When Ag6SbAsS6 [R3] is calculated with r²SCAN, the vibrational entropy S_vib at T = 50 K is 161 J/(mol K), the vibrational entropy S_vib at T = 100 K is 297 J/(mol K), the vibrational entropy S_vib at T = 200 K is 487 J/(mol K), the vibrational entropy S_vib at T = 298 K is 613 J/(mol K), the vibrational entropy S_vib at T = 600 K is 850 J/(mol K) and the vibrational entropy S_vib at T = 1000 K is 1026 J/(mol K).
We ran r²SCAN on Zr2CoB6 [Pbam] and found that its E_hull is 20 meV/atom, its crystal binding energy relative to isolated atoms is 6.68 eV/atom, its DOS at the Fermi level is 0.16 per eV per atom, its unenhanced Sommerfeld coefficient γ is 3.33 mJ/(mol K²) and its density ρ is 6.05 g cm⁻³.
We ran r2SCAN+rVV10 on Ba4BiTe2 [I4_1/amd] and found that its E_hull is 109 meV/atom, its crystal binding energy relative to isolated atoms is 3.89 eV/atom, its DOS at the Fermi level is 0.29 per eV per atom, its unenhanced Sommerfeld coefficient γ is 4.76 mJ/(mol K²), its density ρ is 5.21 g cm⁻³ and its formation enthalpy with spin-orbit coupling is -1.533 eV/atom.
We ran PET-OMAD-S (machine-learned potential) on LiBaAs [P-6m2] and found that its wavenumber of the lowest-lying optical phonon at the Brillouin zone centre (negative if imaginary) is 79.75 cm^-1, its direction-averaged CLTE at 300 K is 21.23 ppm/°C, its α⊥c(300 K) is 18.11 ppm/°C, its αc at 300 K is 27.45 ppm/°C, its average Grüneisen parameter at 300 K is 1.529 and its Cp(300 K) is 71.37 J/(mol K).
When 9R-CsNiF3 is calculated with r2SCAN+U, the constant-volume heat capacity at 50 K is 30.0 J/(mol K), the constant-volume heat capacity at 100 K is 63.5 J/(mol K), the constant-volume heat capacity at 200 K is 98.5 J/(mol K), the constant-volume heat capacity at 298 K is 111.5 J/(mol K), the constant-volume heat capacity at 600 K is 121.0 J/(mol K) and the constant-volume heat capacity at 1000 K is 123.5 J/(mol K).
When La4Pd3Au [Pmm2] is calculated with r²SCAN, the E_hull is 4 meV/atom, the crystal binding energy relative to isolated atoms is 4.78 eV/atom, the DOS at the Fermi level is 0.81 per eV per atom, the unenhanced Sommerfeld coefficient γ is 15.20 mJ/(mol K²), the density ρ is 8.49 g cm⁻³ and the formation enthalpy with spin-orbit coupling is -0.861 eV/atom.
When CeYbPo3 [Cmcm] is calculated with r2SCAN+rVV10, the crystal binding energy relative to isolated atoms is 4.07 eV/atom, the DOS at the Fermi level is 1.19 per eV per atom, the unenhanced Sommerfeld coefficient γ is 14.00 mJ/(mol K²) and the density ρ is 8.87 g cm⁻³.
When SnP2O7 [P2_1/c] is calculated with r²SCAN, the constant-volume heat capacity at 50 K is 23 J/(mol K), the constant-volume heat capacity at 100 K is 61 J/(mol K), the constant-volume heat capacity at 200 K is 119 J/(mol K), the constant-volume heat capacity at 298 K is 156 J/(mol K), the constant-volume heat capacity at 600 K is 211 J/(mol K) and the constant-volume heat capacity at 1000 K is 233 J/(mol K).
When Ti2Pt2Zn [P4/mbm] is calculated with r²SCAN, the E_hull is 91 meV/atom, the crystal binding energy relative to isolated atoms is 5.22 eV/atom, the DOS at the Fermi level is 0.41 per eV per atom, the unenhanced Sommerfeld coefficient γ is 4.90 mJ/(mol K²), the density ρ is 11.31 g cm⁻³ and the formation enthalpy with spin-orbit coupling is -0.776 eV/atom.
We ran r²SCAN on Mg14MnSb [P-6m2] and found that its E_hull is 69 meV/atom, its crystal binding energy relative to isolated atoms is 1.87 eV/atom, its DOS at the Fermi level is 0.40 per eV per atom, its unenhanced Sommerfeld coefficient γ is 15.0 mJ/(mol K²), its density ρ is 2.44 g cm⁻³ and its formation enthalpy with spin-orbit coupling is -0.013 eV/atom.
We ran r²SCAN on Li3Pt2As [I4_1/amd] and found that its E_hull is 0.0 meV/atom, its crystal binding energy relative to isolated atoms is 3.89 eV/atom, its DOS at the Fermi level is 0.24 per eV per atom, its unenhanced Sommerfeld coefficient γ is 3.42 mJ/(mol K²), its density ρ is 9.98 g cm⁻³ and its formation enthalpy with spin-orbit coupling is -0.712 eV/atom.
When GeRuSe [Pmn21] (temperature: 300) is calculated with self-consistent phonons (a learned potential corrected by r2SCAN+rVV10, on DFT's structure as the potential relaxed it when warm), the vibrational entropy at 300 K by SCPH in a potential corrected to r2SCAN is 85.8 J/(mol K), the minimum T with no imaginary phonon modes (SCPH + r²SCAN-corrected MLIP) is 0.0 K and the SCPH anharmonicity σ at T = 300 K excluding zero-point fluctuations (interatomic potential corrected to the r2SCAN level) is 0.15.
When Cr3MnAs4 [P2/m] is calculated with r²SCAN, the E_hull is 2 meV/atom, the crystal binding energy relative to isolated atoms is 3.56 eV/atom, the DOS at the Fermi level is 0.25 per eV per atom, the unenhanced Sommerfeld coefficient γ is 4.64 mJ/(mol K²) and the density ρ is 6.17 g cm⁻³.
We ran r²SCAN on Cr3Co2Ga2 [R3m] and found that its E_hull is 71 meV/atom, its crystal binding energy relative to isolated atoms is 3.69 eV/atom, its DOS at the Fermi level is 0.39 per eV per atom, its unenhanced Sommerfeld coefficient γ is 6.37 mJ/(mol K²) and its density ρ is 7.87 g cm⁻³.
We ran r²SCAN on Nb2Pd4Pt [C2/m] and found that its E_hull is 63 meV/atom, its crystal binding energy relative to isolated atoms is 5.46 eV/atom, its DOS at the Fermi level is 0.76 per eV per atom, its unenhanced Sommerfeld coefficient γ is 12.46 mJ/(mol K²), its density ρ is 12.3 g cm⁻³ and its formation enthalpy with spin-orbit coupling is -0.463 eV/atom.
We ran r2SCAN+rVV10 on C12H16AgBF4N4O2 [P-4] and found that its constant-volume heat capacity at 50 K is 132 J/(mol K), its constant-volume heat capacity at 100 K is 228 J/(mol K), its constant-volume heat capacity at 200 K is 340 J/(mol K), its constant-volume heat capacity at 298 K is 428 J/(mol K), its constant-volume heat capacity at 600 K is 640 J/(mol K) and its constant-volume heat capacity at 1000 K is 788 J/(mol K).
We ran PBEsol+DMFT on Cr6N [P-31m] (with the lattice vectors of Cr6O) and found that its electronic specific heat coefficient is 26.110 mJ/(mol K²).
We ran PBEsol+DMFT on the Rh2Ni3(001) surface [Immm] (12.8 Å thick film) and found that its electronic specific heat coefficient is 41.715 mJ/(mol K²).
When NiCr2Se4 [C2/m] is calculated with r²SCAN, the vibrational entropy S_vib at T = 50 K is 18.2 J/(mol K), the vibrational entropy S_vib at T = 100 K is 70.0 J/(mol K), the vibrational entropy S_vib at T = 200 K is 162.4 J/(mol K), the vibrational entropy S_vib at T = 298 K is 225.4 J/(mol K), the vibrational entropy S_vib at T = 600 K is 343.7 J/(mol K) and the vibrational entropy S_vib at T = 1000 K is 431.9 J/(mol K).
When SrPtSn2 [Cmcm] is calculated with r²SCAN, the E_hull is 0.0 meV/atom, the crystal binding energy relative to isolated atoms is 4.31 eV/atom, the DOS at the Fermi level is 0.40 per eV per atom, the unenhanced Sommerfeld coefficient γ is 3.76 mJ/(mol K²), the density ρ is 8.21 g cm⁻³ and the formation enthalpy with spin-orbit coupling is -0.792 eV/atom.
When ZrTiPd [Amm2] is calculated with r²SCAN, the E_hull is 49 meV/atom, the crystal binding energy relative to isolated atoms is 5.25 eV/atom, the DOS at the Fermi level is 1.12 per eV per atom, the unenhanced Sommerfeld coefficient γ is 7.89 mJ/(mol K²) and the density ρ is 7.52 g cm⁻³.
We ran PBEsol+DMFT on Mn14VCo [P4/mmm] and found that its electronic specific heat coefficient is 88.21 mJ/(mol K²).
When zirconium yttrium oxide glass (Y/(Zr+Y) = 0.48) is calculated with r2SCAN+rVV10 (remark: a learned potential made the glass), the vibrational entropy at 300 K is 2.42 k_B per atom and the zero-point energy is 63.7 meV/atom.
When the (100) surface of GdFe2B2 [I4/mmm] (7.2 Å film) is calculated with PBEsol+DMFT, the electronic specific heat coefficient is 40.405 mJ/(mol K²).